Calculations on AgZnInTe3 (Cm) with r²SCAN, harmonic, at constant volume yield a harmonic heat capacity at 298 K by r2SCAN of 145.8 J/(mol K).

With r²SCAN+rVV10, harmonic, at constant volume, we obtain for CuAu-I ordered InGaAs2 (P-4m2) a harmonic heat capacity at 298 K by r2SCAN of 94.0 J/(mol K).

With r²SCAN, harmonic, at constant volume, we obtain for W2BaO6 (No. 12) (element: Ba) a harmonic heat capacity at 298 K by r2SCAN of 169.2 J/(mol K).

Calculations on AgRb2I (No. 123) (element: Ag) with r²SCAN+rVV10, harmonic, at constant volume yield a harmonic heat capacity at 298 K by r2SCAN of 99.2 J/(mol K).

Calculations on LaYCu6Ga4Rh4O24 (P23) (element: Y) with r²SCAN, harmonic, at constant volume yield a harmonic heat capacity at 298 K by r2SCAN of 744 J/(mol K).

Calculations on TlSe (I4/mmm) with r²SCAN, harmonic, at constant volume yield a harmonic heat capacity at 298 K by r2SCAN of 49.2 J/(mol K). Measurements on TlSe (α, I4/mcm) find a heat capacity of 50.1 J/(mol K) (298.15 K).

With r²SCAN, harmonic, at constant volume, we obtain for AuYLaLiO6 (No. 4) (element: Au) a harmonic heat capacity at 298 K by r2SCAN of 197 J/(mol K).

With r²SCAN, harmonic, at constant volume, we obtain for ZnSc3O (No. 221) a harmonic heat capacity at 298 K by r2SCAN of 109.0 J/(mol K).